FeNi2 in I4/mmm by r2SCAN => nearest neighbours (Ni–Ni) 2.47 Å, nearest neighbours (Fe–Ni) 2.50 Å